Simulation summary

HSE06+D3 gives C15 Laves phase CeIr$_2$ a unit cell volume (24 atoms) of 410.4 Å³.

PBEsol predicts that cubic KLaHfNbO$_6$ [F$\bar{4}$3m] has a unit cell volume of 530.3 Å³ and a number of atoms in the cell of 40.

PBEsol gives EuFe5 [P6/mmm] a unit cell volume of 82.24 Å³ and a number of atoms in the cell of 6.

PET-OMAD-S (machine-learned potential) predicts that SrAuBi [P63/mmc] has a unit cell volume (Z = 2) of 173.3 Å³ and a volume per atom of 28.89 Å³.

r2SCAN predicts that hexagonal CaMgAu [P$\bar{6}$2m] has a unit cell volume (9 atoms) of 211.8 Å³.

SevenNet-0 (machine-learned potential) gives tetragonal Ce$_2$CuS$_4$ [I4/mmm] a unit cell volume of 299.0 Å³ and a number of atoms in the cell of 14.

PET-OMAD-S (machine-learned potential) predicts that cubic LuCu$_2$Tl [Fm$\bar{3}$m] has a unit cell volume of 277.3 Å³ and a number of atoms in the cell of 16.

r2SCAN predicts that orthorhombic SbVO$_4$ [Cmc2$_1$] has a unit cell volume of 308.8 Å³ and a number of formula units Z of 4.

HSE06 predicts that orthorhombic Rb$_2$PdPo$_2$ [Immm] has a unit cell volume (10 atoms) of 383.1 Å³.

rigid-ion Morse (force field) predicts that SnSiGeO6 [P2] has a unit cell volume (Z = 1) of 161.9 Å³ and a volume per atom of 17.99 Å³.

MS-B86bl predicts that tetragonal lithium aluminum selenide [I$\bar{4}$2d] has a unit cell volume of 383.3 Å³ and a number of atoms in the cell of 16.

HSE06 gives tetragonal lanthanum tantalate [P4/nbm] a unit cell volume of 166.4 Å³ and a number of formula units Z of 2.

MACE-MPA-0+D3(BJ) (machine-learned potential) predicts that Ca2LaInSe3S [Pm] has a unit cell volume of 214.5 Å³ and a number of atoms in the cell of 8.

WC gives SnGeSc4Te8 [C222] a unit cell volume of 821.5 Å³ and a number of formula units Z of 2.

r2SCAN+U predicts that tetragonal CrTiNbO$_6$ [P4$_2$nm] has a unit cell volume (18 atoms) of 193.1 Å³.

r2SCAN+D3(BJ) gives monoclinic Zr$_4$SSe$_7$ [Pm] a unit cell volume (12 atoms) of 302.4 Å³.

HSE06 gives cubic YPb$_3$ [Pm$\bar{3}$m] a unit cell volume (4 atoms) of 114.1 Å³ and a volume per atom of 28.52 Å³.

PBE predicts that monoclinic Pb$_5$CdS$_4$Se$_2$ [C2/m] has a unit cell volume of 650.2 Å³ and a number of atoms in the cell of 24.

MACE-MPA-0 (machine-learned potential) predicts that ScCu2 [I4/mmm] has a unit cell volume (6 atoms) of 91.22 Å³.

r2SCAN+rVV10 predicts that Sc4NiCu2Ga [R-3m] has a unit cell volume (hexagonal axes, 24 atoms) of 404.5 Å³ and a volume per atom of 16.85 Å³.

r2SCAN+D3(BJ)-ATM predicts that alpha-PbO2-type SnO2 [Pbcn] has a unit cell volume (12 atoms) of 141.6 Å³.

HSE06 predicts that tetragonal Sr$_2$OTe [I$\bar{4}$2d] has a unit cell volume (Z = 4) of 460.3 Å³.

r2SCAN predicts that hexagonal Hf$_3$PbC$_2$ [P6$_3$/mmc] has a unit cell volume (Z = 2) of 192.8 Å³.

r2SCAN gives Sr2Ir4InGe3 [P-4m2] a unit cell volume of 194.9 Å³ and a number of formula units Z of 1.

PBE+D3(BJ) gives orthorhombic Ga$_2$B$_2$N$_3$P [Pmm2] a unit cell volume of 88.33 Å³, a number of atoms in the cell of 8 and a volume per atom of 11.04 Å³.

r2SCAN+rVV10 gives TlTcO4Cl2 [Fmm2] a unit cell volume (32 atoms) of 689.9 Å³ and a volume per atom of 21.56 Å³.

r2SCAN+rVV10 predicts that orthorhombic Cd$_3$ZnTe$_4$ [Pmc2$_1$] has a unit cell volume (16 atoms) of 526.2 Å³ and a volume per atom of 32.89 Å³.

r2SCAN gives RbK₂LuV₂O₈ [P3̄m1, #164] a unit cell volume (14 atoms) of 227.5 Å³ and a volume per atom of 16.25 Å³.

r2SCAN gives cubic Sr$_2$TaMoO$_6$ [Fm$\bar{3}$m] a unit cell volume of 525.2 Å³, a number of formula units Z of 4 and a volume per atom of 13.13 Å³.

PET-OMAD-S (machine-learned potential) predicts that monoclinic B$_2$NAs [C2/m] (remark: doubtful: it relaxed to a cell whose proportions differ from the given one's by over 8%) has a unit cell volume (16 atoms) of 169.4 Å³.

r2SCAN+rVV10 gives monoclinic C$_{14}$H$_{11}$NO$_3$ [P2$_1$] a unit cell volume of 575.4 Å³ and a number of formula units Z of 2.

r2SCAN gives Ag6SeS2 [C2/m] a unit cell volume (Z = 2) of 422.1 Å³.